Task: estimate the PET-MAD, anharmonic (SCPH), at 300 K, on a structure that the potential relaxed and DFT didn't result for tetragonal BeZn2P2 [P4_2/nmc, no. 137] (temperature: 300).
Answer: MLIP-based SCPH volume V at T = 300 K 16.35 Å³ per atom

Q: What does PET-OMat, anharmonic (SCPH), at 300 K, on a structure that the potential relaxed and DFT didn't give for tetragonal Ba2Pt2BCl2 [I4/mmm, no. 139] (temperature: 300)?
A: The MLIP-based SCPH volume V at T = 300 K is 25.46 Å³ per atom.

Task: estimate the PET-MAD, anharmonic (SCPH), at 300 K, on a structure that the potential relaxed and DFT didn't result for KSiBO4 [F-43m] (temperature: 300).
Answer: MLIP-based SCPH volume V at T = 300 K 12.66 Å³ per atom